Tl2Au4S3 (Pmmn, orthorhombic) was studied in r2SCAN, where its theoretical least direct gap with spin-orbit coupling equals 1.08 eV.

Within r2SCAN+rVV10, Tl2AgICl4 (P2/m, monoclinic) is found to have a theoretical least direct gap with spin-orbit coupling of 1.84 eV.

Within r2SCAN+rVV10, CsRbSn2Sb2 (P3m1, trigonal) is found to have a theoretical least direct gap with spin-orbit coupling of 0.41 eV.

Within r2SCAN, KTlSc2S4 (P-6m2, hexagonal) is found to have a theoretical least direct gap with spin-orbit coupling of 2.46 eV.

Within r2SCAN+rVV10, Tl5Te2I (I4/mcm, tetragonal) is found to have a theoretical least direct gap with spin-orbit coupling of 0.40 eV.

Te2SO7 (Pmn21, orthorhombic) was studied in r2SCAN+rVV10, where its theoretical least direct gap with spin-orbit coupling equals 3.62 eV.

Within r2SCAN, PbMgCdF6 (P-31c, trigonal) is found to have a theoretical least direct gap with spin-orbit coupling of 4.62 eV.

C12H10Cl2HgN4O2 (P2/c, monoclinic) was studied in r2SCAN+rVV10, where its theoretical least direct gap with spin-orbit coupling equals 2.98 eV.